DFT results

r²SCAN+U run on rhombohedral lanthanum nickel manganite (R-3) finished: volume = 12 Å³/atom
r²SCAN+U+rVV10 run on Rb2CaMnBr6 (rubidium calcium manganese bromide) (R-3) finished: distance to the next valence band of its spin = 0.00 eV